DFT results

When TiVMo14 (Cmmm) is calculated with r2SCAN, the absorption of a small sphere in water (400 to 700 nm) is 9.6 μm²/μm³ and the absorption of a small sphere in water (700 to 1350 nm) is 3.8 μm²/μm³.

When Au5SnSi (P4/mmm) is calculated with r2SCAN, the absorption of a small sphere in water (400 to 700 nm) is 16 μm²/μm³ and the absorption of a small sphere in water (700 to 1350 nm) is 3.8 μm²/μm³.

When Ti2FeCu (Fm-3m) is calculated with r2SCAN, the absorption of a small sphere in water (400 to 700 nm) is 12 μm²/μm³ and the absorption of a small sphere in water (700 to 1350 nm) is 6.8 μm²/μm³.

We ran r2SCAN on NiPdAuSn (F-43m) and found that its absorption of a small sphere in water (400 to 700 nm) is 22 μm²/μm³ and its absorption of a small sphere in water (700 to 1350 nm) is 7.6 μm²/μm³.